First-principles data

Q: What does r2SCAN+rVV10 give for triclinic C12H16NiO2S8 (P-1)?
A: The electron effective mass at 17° from [101] is 2.4 mₑ, the electron effective mass at 8° from [10−1] is 7.5 mₑ and the electron effective mass m* along a direction tilted 9° from the reciprocal axis b* is 12 mₑ.

Task: estimate the r2SCAN+rVV10 result for orthorhombic Ge2S3 (Pnma).
Answer: electron effective mass along the b axis 0.41 mₑ, electron mass parallel to the c-axis 0.76 mₑ and a-axis electron effective mass 1.2 mₑ

Q: What does r2SCAN+rVV10 give for orthorhombic Ba2Sb2S5 (Ima2)?
A: The electron mass parallel to the c-axis is 0.29 mₑ, the electron effective mass along the b axis is 0.44 mₑ and the a-axis electron effective mass is 0.77 mₑ.

Task: estimate the r2SCAN+U result for trigonal NiMgNaAtO6 (P312).
Answer: in-plane (ab) electron effective mass 0.74 mₑ and electron mass parallel to the c-axis 1.4 mₑ

Q: What does r2SCAN+rVV10 give for orthorhombic ThSr2S4 (Pbam)?
A: The electron mass parallel to the c-axis is 0.63 mₑ, the a-axis electron effective mass is 0.88 mₑ and the electron effective mass along the b axis is 1.3 mₑ.

Q: What does r²SCAN give for monoclinic Zn3NaRbO4 (Cm)?
A: The electron effective mass along the b axis is 0.28 mₑ, the effective electron mass at 18° to the c direction is 0.29 mₑ and the electron effective mass m* along a direction tilted 18° from the reciprocal axis a* is 0.35 mₑ.

Task: estimate the r2SCAN+rVV10 result for rhombohedral Th2H2TeSe2 (R-3m).
Answer: in-plane (ab) electron effective mass 0.64 mₑ and electron mass parallel to the c-axis 0.95 mₑ

Task: estimate the r2SCAN+rVV10 result for monoclinic CuYRbCl5 (C2/c).
Answer: effective electron mass at 6° to the c direction 0.62 mₑ, electron effective mass along the b axis 1.7 mₑ and electron effective mass m* along a direction tilted 6° from the reciprocal axis a* 1.8 mₑ

Q: What does r2SCAN+rVV10 give for monoclinic PuFr5O6 (C2/m)?
A: The electron effective mass along the b axis is 13 mₑ, the electron effective mass at 12° from [101] is 16 mₑ and the electron effective mass at 15° from [10−1] is 31 mₑ.

Task: estimate the r2SCAN+rVV10 result for triclinic NpTlH2F8 (P-1).
Answer: effective electron mass at 10° to the c direction 43 mₑ

Task: estimate the r2SCAN+rVV10 result for monoclinic C13H19NO4 (P2_1).
Answer: electron effective mass along the b axis 4.1 mₑ and electron effective mass m* along a direction tilted 15° from the reciprocal axis a* 38 mₑ

Task: estimate the r2SCAN+U+rVV10 result for RbSrVCl6 (P312).
Answer: in-plane (ab) electron effective mass 21 mₑ and electron mass parallel to the c-axis 7.3 mₑ